Formula & Space group & Case & Method & Remark & Result \\
\hline
BeCdZn$_{2}$S$_{4}$ & Cm & - & HSE06 & - & calculated widest band gap in the vicinity of the Fermi level 3.183 eV; calculated energy gap between occupied and unoccupied states 3.183 eV \\
Ba$_{2}$PCl & R-3m & - & r2SCAN+rVV10 & - & Ba RMS displacement per axis at 298 K 0.111 Å; P RMS displacement per axis at 298 K 0.113 Å; Cl RMS displacement per axis at 298 K 0.143 Å \\
LaAl0.25Lu0.75O3/La0.5Bi0.5Ga0.5Y0.5O3 on PbZr0.5Sn0.5O3(001) & - & - & a dielectric-dependent hybrid + SOC & this method failed a lab check: barrier for electrons & band offset CBM(second layer) − CBM(first layer) -2.214 eV \\
Ni2SnO5 & C2/c & - & r2SCAN+U+rVV10 & the magnetic order is undecided & magnetic moment 0.2 μ_B/atom \\
Rb$_{2}$KOsO$_{4}$ & I4/mmm & - & r2SCAN shifted to the HSE06 gap & - & refractive index for 589 nm light polarised normal to the c axis 2.09; refractive index for 589 nm light polarised parallel to the c-axis 1.71 \\
Ti2Mo2Ru & I4/mmm & (001) surface, ending in Ti over Ru & r2SCAN & - & work function φ 3.9 eV \\
rubidium aluminate & Fd-3m & conduction-band electrons & r2SCAN + SOC & - & thermopower at 900 K for a doping level of 1e+18 cm⁻³ -518 μV/K; thermopower at 900 K for a doping level of 1e+19 cm⁻³ -321 μV/K; thermopower at 900 K for a doping level of 1e+20 cm⁻³ -142 μV/K \\
Ag$_{2}$Rh$_{5}$ & I4/mmm & +1% [001] uniaxial strain & PBEsol & - & mean density of states in a window of roughly ±0.2 eV centred on E$_{F}$ 1.146 states/eV per atom; E$_{strained}$ − E$_{unstrained}$ 0.865 meV/atom; uniaxial stress σ (positive in tension) 1.911 GPa \\